Computed values

formula	space group	case	functional	remark	result
rutile TiO2	P42/mnm	F on O's site next to a vacancy of Ti	HSE	sensitive to the host's soft mode; the host may rearrange around F_O–v_Ti(+1); the host may rearrange around F_O–v_Ti(0); F_O–v_Ti can rearrange into a lower defect	metastable (0/+) thermodynamic transition level above the valence band edge 1.35 eV; metastable (0/+) thermodynamic transition level below the conduction band edge 2.04 eV
Ba1 F6 Na1 Sc1	P-31c	-	r2SCAN shifted to the HSE06 gap	-	long-wavelength refractive index 1.43; high-frequency dielectric constant ε$_{∞}$ 2.05; index of refraction at 589 nm 1.44; long-wavelength refractive-index anisotropy 0.002; birefringence at 589 nm 0.002; constringence 82